First-principles data

Calculations on C11H11NO5 (P-1) with r²SCAN+rVV10 yield a field gradient Vzz (N) of -2.52 ×10²¹ V/m², a field gradient's asymmetry (N) of 0.05, a quadrupole coupling size (N) of 1.24 MHz and a highest NQR line (N) of 0.948 MHz.

With r²SCAN+rVV10, we obtain for InAgSiSe4 (I-4, No. 82) an energy above hull of 0.0 meV/atom, a cohesive energy of 3.58 eV/atom and a density of 5.30 g/cm³.

With DFT (r2SCAN), we obtain for Ti2AlN (R-3m) an interband ε2 (3 eV) of 15 and an interband ε2 (5 eV) of 11.

With DFT (r2SCAN), we obtain for V7Ti (R-3m, No. 166) a states at the Fermi level per eV per atom of its element (Ti 3d) of 1.18 and a states at the Fermi level per eV per atom of its element (V 3d) of 1.18.

With r²SCAN+U, we obtain for PdCoO4 (Imm2, No. 44) a formation energy of -0.7 eV/atom.

With DFT (r2SCAN), we obtain for Sr4NiRh2C5 (C2/m) (remark: metallic, and in good metals electrons carry most of the heat) a bulk over shear modulus of 2.55, a longitudinal sound speed of 4.73 km/s, a transverse sound speed of 2.40 km/s, a mean sound speed of 2.69 km/s, a Debye temperature of 303 K and a minimum lattice thermal conductivity of 0.76 W/(m K).

With r²SCAN+rVV10, we obtain for Ba5P2O (Pnma, No. 62) a volume of 37 Å³/atom.

With hybrid DFT (HSE06), we obtain for Fe2Se3S(001) (Pm, No. 6) (top layer Se, then Fe and Se, from the bulk band edges) a surface electron affinity of 3.7 eV.

Calculations on GaZn3Cu3 (Cmmm, No. 65) with DFT (r2SCAN) yield an interband ε2 (0.5 eV) of 121, an interband ε2 (0.75 eV) of 44, an interband ε2 (1 eV) of 22, an interband ε2 (1.25 eV) of 11, an interband ε2 (1.5 eV) of 6.6 and an interband ε2 (2 eV) of 7.0.

With hybrid DFT (HSE06), we obtain for the point defect Vac_{Au}⁰ in AuPd5As (P4/mmm, No. 123) (supercell size: 28 atoms) a density of states within about 0.4 eV of the Fermi level of 0.363 states/eV per atom.

Calculations on LuFe4Ge2 (P42/mnm) with DFT (r2SCAN) yield a field gradient Vzz (Ge) of -2.38 ×10²¹ V/m², a field gradient's asymmetry (Ge) of 0.22, a quadrupole coupling size (Ge) of 11.3 MHz and a highest NQR line (Ge) of 1.87 MHz.

Calculations on Ta2Ti2GeSi (P4mm, No. 99) with DFT (r2SCAN) yield a density of states within about 0.4 eV of the Fermi level of 0.577 states/eV per atom.